zinc germanium oxide glass (Ge/(Zn+Ge) = 0.21) by r²SCAN+rVV10 (remark: a learned potential made the glass; this method failed its lab check; its conductivities tend to be low) => Allen-Feldman thermal conductivity at 600 K 0.791 W/m-K
TaTeOx glass (Ta:Te = 51:49) by r²SCAN+rVV10 (remark: a learned potential made the glass; this method failed its lab check; its conductivities tend to be low) => Allen-Feldman thermal conductivity at 100 K 0.310 W/m-K, Allen-Feldman thermal conductivity at 150 K 0.410 W/m-K, Allen-Feldman thermal conductivity at 200 K 0.480 W/m-K, Allen-Feldman thermal conductivity at 250 K 0.532 W/m-K, Allen-Feldman thermal conductivity at 400 K 0.619 W/m-K, Allen-Feldman thermal conductivity at 500 K 0.648 W/m-K
amorphous Ta71Al18Ba11 oxide by r²SCAN+rVV10 (remark: a learned potential made the glass; this method failed its lab check; its conductivities tend to be low) => Allen-Feldman thermal conductivity at 100 K 0.322 W/m-K, Allen-Feldman thermal conductivity at 150 K 0.431 W/m-K, Allen-Feldman thermal conductivity at 200 K 0.511 W/m-K, Allen-Feldman thermal conductivity at 250 K 0.571 W/m-K, Allen-Feldman thermal conductivity at 400 K 0.675 W/m-K, Allen-Feldman thermal conductivity at 500 K 0.709 W/m-K
ZnSnGaInOx glass (Zn:Sn:Ga:In = 42:31:22:5) by r²SCAN+rVV10 (remark: a learned potential made the glass; this method failed its lab check; its conductivities tend to be low) => Allen-Feldman thermal conductivity at 100 K 0.464 W/m-K, Allen-Feldman thermal conductivity at 150 K 0.612 W/m-K, Allen-Feldman thermal conductivity at 200 K 0.712 W/m-K, Allen-Feldman thermal conductivity at 250 K 0.780 W/m-K, Allen-Feldman thermal conductivity at 400 K 0.886 W/m-K, Allen-Feldman thermal conductivity at 500 K 0.918 W/m-K
TaTiGeOx glass (Ta:Ti:Ge = 46:38:16) by r²SCAN+rVV10 (remark: a learned potential made the glass; this method failed its lab check; its conductivities tend to be low) => Allen-Feldman thermal conductivity at 100 K 0.371 W/m-K, Allen-Feldman thermal conductivity at 150 K 0.513 W/m-K, Allen-Feldman thermal conductivity at 200 K 0.616 W/m-K, Allen-Feldman thermal conductivity at 250 K 0.694 W/m-K, Allen-Feldman thermal conductivity at 400 K 0.829 W/m-K, Allen-Feldman thermal conductivity at 500 K 0.875 W/m-K
Zn-In-Ga-O glass (cation ratio Zn:In:Ga = 65:25:10) by r²SCAN+rVV10 (remark: a learned potential made the glass; this method failed its lab check; its conductivities tend to be low) => Allen-Feldman thermal conductivity at 100 K 0.462 W/m-K, Allen-Feldman thermal conductivity at 150 K 0.591 W/m-K, Allen-Feldman thermal conductivity at 200 K 0.676 W/m-K, Allen-Feldman thermal conductivity at 250 K 0.734 W/m-K, Allen-Feldman thermal conductivity at 400 K 0.819 W/m-K, Allen-Feldman thermal conductivity at 500 K 0.844 W/m-K
SiCaOx glass (Si:Ca = 73:27) by r²SCAN+rVV10 (remark: a learned potential made the glass; this method failed its lab check; its conductivities tend to be low) => Allen-Feldman thermal conductivity at 600 K 1.00 W/m-K
InSnGeOx glass (In:Sn:Ge = 56:37:7) by r²SCAN+rVV10 (remark: a learned potential made the glass; this method failed its lab check; its conductivities tend to be low) => Allen-Feldman thermal conductivity at 100 K 0.435 W/m-K, Allen-Feldman thermal conductivity at 150 K 0.575 W/m-K, Allen-Feldman thermal conductivity at 200 K 0.672 W/m-K, Allen-Feldman thermal conductivity at 250 K 0.739 W/m-K, Allen-Feldman thermal conductivity at 400 K 0.843 W/m-K, Allen-Feldman thermal conductivity at 500 K 0.874 W/m-K
TaHfOx glass (Ta:Hf = 63:37) by r²SCAN+rVV10 (remark: a learned potential made the glass; this method failed its lab check; its conductivities tend to be low) => Allen-Feldman thermal conductivity at 100 K 0.370 W/m-K, Allen-Feldman thermal conductivity at 150 K 0.496 W/m-K, Allen-Feldman thermal conductivity at 200 K 0.589 W/m-K, Allen-Feldman thermal conductivity at 250 K 0.658 W/m-K, Allen-Feldman thermal conductivity at 400 K 0.777 W/m-K, Allen-Feldman thermal conductivity at 500 K 0.816 W/m-K
Ge–Si–S glass (25 at.% Ge, 39 at.% Si and 36 at.% S) by r²SCAN+rVV10 (remark: a learned potential made the glass; this method failed its lab check; its conductivities tend to be low) => Allen-Feldman thermal conductivity at 100 K 0.244 W/m-K, Allen-Feldman thermal conductivity at 150 K 0.283 W/m-K, Allen-Feldman thermal conductivity at 200 K 0.303 W/m-K, Allen-Feldman thermal conductivity at 250 K 0.314 W/m-K, Allen-Feldman thermal conductivity at 400 K 0.328 W/m-K, Allen-Feldman thermal conductivity at 500 K 0.331 W/m-K
Zr-Al-Sr-La-O-N glass (cation ratio Zr:Al:Sr:La = 64:17:14:5, N/(N+O) = 0.38) by r²SCAN+rVV10 (remark: a learned potential made the glass; this method failed its lab check; its conductivities tend to be low) => Allen-Feldman thermal conductivity at 100 K 0.419 W/m-K, Allen-Feldman thermal conductivity at 150 K 0.580 W/m-K, Allen-Feldman thermal conductivity at 200 K 0.696 W/m-K, Allen-Feldman thermal conductivity at 250 K 0.778 W/m-K, Allen-Feldman thermal conductivity at 400 K 0.912 W/m-K, Allen-Feldman thermal conductivity at 500 K 0.953 W/m-K
Si-O-N glass (N/(N+O) = 0.83) by r²SCAN+rVV10 (remark: a learned potential made the glass; this method failed its lab check; its conductivities tend to be low) => Allen-Feldman thermal conductivity at 600 K 1.72 W/m-K
AlHfSrOx glass (Al:Hf:Sr = 55:40:5) by r²SCAN+rVV10 (remark: a learned potential made the glass; this method failed its lab check; its conductivities tend to be low) => Allen-Feldman thermal conductivity at 100 K 0.373 W/m-K, Allen-Feldman thermal conductivity at 150 K 0.554 W/m-K, Allen-Feldman thermal conductivity at 200 K 0.696 W/m-K, Allen-Feldman thermal conductivity at 250 K 0.805 W/m-K, Allen-Feldman thermal conductivity at 400 K 0.989 W/m-K, Allen-Feldman thermal conductivity at 500 K 1.05 W/m-K
Ge–Te–S glass (24 at.% Ge, 44 at.% Te and 32 at.% S) by r²SCAN+rVV10 (remark: a learned potential made the glass; the alloy has partly unmixed; this method failed its lab check; its conductivities tend to be low) => Allen-Feldman thermal conductivity at 100 K 0.120 W/m-K, Allen-Feldman thermal conductivity at 150 K 0.127 W/m-K, Allen-Feldman thermal conductivity at 200 K 0.130 W/m-K, Allen-Feldman thermal conductivity at 250 K 0.132 W/m-K, Allen-Feldman thermal conductivity at 400 K 0.134 W/m-K, Allen-Feldman thermal conductivity at 500 K 0.135 W/m-K
Ga–Ge–Se glass (7 at.% Ga, 35 at.% Ge and 58 at.% Se) by r²SCAN+rVV10 (remark: a learned potential made the glass; this method failed its lab check; its conductivities tend to be low) => Allen-Feldman thermal conductivity at 600 K 0.188 W/m-K
HfAlOx glass (Hf:Al = 60:40) by r²SCAN+rVV10 (remark: a learned potential made the glass; this method failed its lab check; its conductivities tend to be low) => Allen-Feldman thermal conductivity at 600 K 1.09 W/m-K
SiN glass (atomic ratio Si:N = 67:33, mass density 2.327 g cm⁻³) by r²SCAN+rVV10 (remark: a learned potential made the glass; this method failed its lab check; its conductivities tend to be low) => Allen-Feldman thermal conductivity at 600 K 0.930 W/m-K
AlZrOx glass (Al:Zr = 59:41) by r²SCAN+rVV10 (remark: a learned potential made the glass; this method failed its lab check; its conductivities tend to be low) => Allen-Feldman thermal conductivity at 100 K 0.474 W/m-K, Allen-Feldman thermal conductivity at 150 K 0.721 W/m-K, Allen-Feldman thermal conductivity at 200 K 0.910 W/m-K, Allen-Feldman thermal conductivity at 250 K 1.05 W/m-K, Allen-Feldman thermal conductivity at 400 K 1.28 W/m-K, Allen-Feldman thermal conductivity at 500 K 1.36 W/m-K
Ga–Ge–Te–Se glass (28 at.% Ga, 29 at.% Ge, 26 at.% Te and 17 at.% Se) by r²SCAN+rVV10 (remark: a learned potential made the glass; this method failed its lab check; its conductivities tend to be low) => Allen-Feldman thermal conductivity at 600 K 0.207 W/m-K
Si-Al-O-N glass (cation ratio Si:Al = 61:39, N/(N+O) = 0.17) by r²SCAN+rVV10 (remark: a learned potential made the glass; this method failed its lab check; its conductivities tend to be low) => Allen-Feldman thermal conductivity at 600 K 1.29 W/m-K